Computed values

TiSnO4 in Cm, electrons by r2SCAN with spin–orbit coupling => thermopower S with 1e+18 carriers/cm³ at 300 K -538 uV/K, thermopower S with 1e+19 carriers/cm³ at 300 K -341 uV/K, thermopower S with 1e+20 carriers/cm³ at 300 K -161 uV/K, thermopower S with 1e+21 carriers/cm³ at 300 K -56 uV/K
Cu₂ZnSiTe₃S in Cm, conduction electrons by r2SCAN with spin–orbit coupling (remark: The undoped crystal's own electrons and holes change the coefficient by 10 μV/K or more up to 10¹⁸ per cm³ at 600 K and up to 10¹⁹ at 900 K, and the second set's often at heavier doping and lower temperature too. Those values hang on the gap, and on giving electrons and holes the same relaxation time. r2SCAN usually makes a gap too narrow. HSE06 gives these bands a gap of 1.02 eV) => thermopower S with 1e+18 carriers/cm³ at 300 K -327 uV/K, thermopower S with 1e+19 carriers/cm³ at 300 K -150 uV/K, thermopower S with 1e+20 carriers/cm³ at 300 K -56 uV/K
Ag₂GeTe₃ in Cmc2₁, conduction electrons by r2SCAN with spin–orbit coupling (remark: The undoped crystal's own electrons and holes change the coefficient by 10 μV/K or more up to 10¹⁹ per cm³ at 600 K and up to 10²⁰ at 900 K, and the second set's often at heavier doping and lower temperature too. Those values hang on the gap, and on giving electrons and holes the same relaxation time. r2SCAN usually makes a gap too narrow. HSE06 gives these bands a gap of 0.44 eV) => thermopower S with 1e+18 carriers/cm³ at 300 K -194 uV/K, thermopower S with 1e+19 carriers/cm³ at 300 K -143 uV/K, thermopower S with 1e+20 carriers/cm³ at 300 K -118 uV/K, thermopower S with 1e+21 carriers/cm³ at 300 K -43 uV/K
rocksalt MgSe, conduction electrons by r2SCAN with spin–orbit coupling => thermopower S with 1e+18 carriers/cm³ at 300 K -439 uV/K, thermopower S with 1e+19 carriers/cm³ at 300 K -246 uV/K, thermopower S with 1e+20 carriers/cm³ at 300 K -87 uV/K, thermopower S with 1e+21 carriers/cm³ at 300 K -22 uV/K